formula	symmetry	method	R(450 nm) [%]	R(550 nm) [%]	R(633 nm) [%]	R(650 nm) [%]
Sc2TiGaC	P4/mmm	r²SCAN	53	54	50	50
intermetallic ZrAg₃	Pmmn	r²SCAN	45	53	55	55
intermetallic La₂PtSn₃	Cm	r²SCAN	51	54	56	56
yttrium copper tin silicide (Y₃Cu₄Sn₂Si₂)	Immm	r²SCAN	49	49	52	52
intermetallic SrAg₂In₅	Immm	r²SCAN	68	75	75	76
intermetallic LiNiGa	P6₃/mmc	r²SCAN	46	56	66	68
molybdenum nickel antimonide (MoNi₆Sb)	Pmm2	r²SCAN	63	64	65	64
AgCu3Mn4O12	Im-3	r2SCAN+U	34	32	28	28
Cu5Ga	R32	r²SCAN	60	74	83	84
NaCl-type samarium bismuthide	-	r2SCAN+rVV10	41	40	40	40
Y6Pd2Zn	Immm	r²SCAN	53	56	56	56
yttrium palladium arsenide (YPd₇As₂)	I4/mmm	r²SCAN	50	56	55	55
strontium magnesium silicide (SrMg₅Si₂)	Immm	r²SCAN	56	58	54	53
intermetallic Ta₃W	P4/mmm	r²SCAN	47	45	46	48
yttrium rhenium silicide (YRe₄Si₂)	P4₂/mnm	r²SCAN	53	48	48	48
intermetallic SrAu₃Al₃	Pmmn	r²SCAN	47	56	71	72